DFT results

GaCrGeS5 (space group No. 1) | r2SCAN+rVV10 | unit cell volume (Z = 6): 996.5 Å³